First-principles data

## perovskite RbMnF3 (Pm-3m, #221)
r²SCAN+U results
isochoric heat capacity (50 K): 33.5 J/(mol K)
isochoric heat capacity (100 K): 71.5 J/(mol K)
isochoric heat capacity (200 K): 103.5 J/(mol K)
isochoric heat capacity (298 K): 114.0 J/(mol K)
isochoric heat capacity (600 K): 122.0 J/(mol K)
isochoric heat capacity (1000 K): 123.5 J/(mol K)

## CsAlF4·2H2O (C2/c)
r2SCAN meta-GGA results
isochoric heat capacity (50 K): 44 J/(mol K)
isochoric heat capacity (100 K): 85 J/(mol K)
isochoric heat capacity (200 K): 145 J/(mol K)
isochoric heat capacity (298 K): 181 J/(mol K)
isochoric heat capacity (600 K): 232 J/(mol K)
isochoric heat capacity (1000 K): 257 J/(mol K)

## Ge1 Pd1 Se3 (C2/m, #12)
r²SCAN+rVV10 results
isochoric heat capacity (50 K): 42.0 J/(mol K)
isochoric heat capacity (100 K): 79.5 J/(mol K)
isochoric heat capacity (200 K): 109.0 J/(mol K)
isochoric heat capacity (298 K): 117.0 J/(mol K)
isochoric heat capacity (600 K): 122.5 J/(mol K)
isochoric heat capacity (1000 K): 124.0 J/(mol K)

## Ca2 N2 Pt1 (I4/mmm, #139)
r2SCAN meta-GGA results
isochoric heat capacity (50 K): 22.0 J/(mol K)
isochoric heat capacity (100 K): 54.0 J/(mol K)
isochoric heat capacity (200 K): 89.5 J/(mol K)
isochoric heat capacity (298 K): 104.5 J/(mol K)
isochoric heat capacity (600 K): 118.5 J/(mol K)
isochoric heat capacity (1000 K): 122.5 J/(mol K)

## Ge2 Mg1 O6 Zn1 (C2/c, #15)
r2SCAN meta-GGA results
isochoric heat capacity (50 K): 22 J/(mol K)
isochoric heat capacity (100 K): 69 J/(mol K)
isochoric heat capacity (200 K): 141 J/(mol K)
isochoric heat capacity (298 K): 181 J/(mol K)
isochoric heat capacity (600 K): 227 J/(mol K)
isochoric heat capacity (1000 K): 241 J/(mol K)

## delta-Gd2Si2O7 (Pnma, #62)
r2SCAN meta-GGA results
isochoric heat capacity (50 K): 32 J/(mol K)
isochoric heat capacity (100 K): 82 J/(mol K)
isochoric heat capacity (200 K): 151 J/(mol K)
isochoric heat capacity (298 K): 190 J/(mol K)
isochoric heat capacity (600 K): 243 J/(mol K)
isochoric heat capacity (1000 K): 262 J/(mol K)

## F3 Nb1 O1 (Aem2, #39)
r²SCAN+rVV10 results
isochoric heat capacity (50 K): 19.5 J/(mol K)
isochoric heat capacity (100 K): 50.0 J/(mol K)
isochoric heat capacity (200 K): 83.0 J/(mol K)
isochoric heat capacity (298 K): 99.0 J/(mol K)
isochoric heat capacity (600 K): 116.5 J/(mol K)
isochoric heat capacity (1000 K): 121.5 J/(mol K)

## olivine-type NaErGeO4
r2SCAN meta-GGA results
isochoric heat capacity (50 K): 23.1 J/(mol K)
isochoric heat capacity (100 K): 61.6 J/(mol K)
isochoric heat capacity (200 K): 110.6 J/(mol K)
isochoric heat capacity (298 K): 135.1 J/(mol K)
isochoric heat capacity (600 K): 161.7 J/(mol K)
isochoric heat capacity (1000 K): 169.4 J/(mol K)

## As3 Ge2 Sn1 (C2/m, #12)
r²SCAN+rVV10 results
isochoric heat capacity (50 K): 48.0 J/(mol K)
isochoric heat capacity (100 K): 94.8 J/(mol K)
isochoric heat capacity (200 K): 130.8 J/(mol K)
isochoric heat capacity (298 K): 140.4 J/(mol K)
isochoric heat capacity (600 K): 147.6 J/(mol K)
isochoric heat capacity (1000 K): 148.8 J/(mol K)

## Li8GeO6 (P63cm)
r2SCAN meta-GGA results
isochoric heat capacity (50 K): 14 J/(mol K)
isochoric heat capacity (100 K): 68 J/(mol K)
isochoric heat capacity (200 K): 189 J/(mol K)
isochoric heat capacity (298 K): 262 J/(mol K)
isochoric heat capacity (600 K): 339 J/(mol K)
isochoric heat capacity (1000 K): 362 J/(mol K)

## Au1 Cu1 Sn1 (I4/mmm, #139)
r2SCAN meta-GGA results
isochoric heat capacity (50 K): 40.2 J/(mol K)
isochoric heat capacity (100 K): 61.5 J/(mol K)
isochoric heat capacity (200 K): 70.8 J/(mol K)
isochoric heat capacity (298 K): 72.9 J/(mol K)
isochoric heat capacity (600 K): 74.4 J/(mol K)
isochoric heat capacity (1000 K): 74.7 J/(mol K)

## Al1 In1 O6 W1 (P-31c, #163)
r2SCAN meta-GGA results
isochoric heat capacity (50 K): 19.8 J/(mol K)
isochoric heat capacity (100 K): 55.8 J/(mol K)
isochoric heat capacity (200 K): 119.7 J/(mol K)
isochoric heat capacity (298 K): 160.2 J/(mol K)
isochoric heat capacity (600 K): 203.4 J/(mol K)
isochoric heat capacity (1000 K): 216.9 J/(mol K)